First-principles data

Formula	Space group	Theory	Result
orthorhombic MgFeGeO4	Imma	r2SCAN+U	magnetization M 0.00 μ_B/atom
cubic Sr2MgPtO6	Fm-3m	DFT (r2SCAN)	5d-projected electron count per Pt site in the occupied bands 7.0; centroid of the occupied Pt 5d PDOS (EF = 0) -5.46 eV; 2p-projected electron count per O site in the occupied bands 5.1; centroid of the occupied O 2p PDOS (EF = 0) -2.59 eV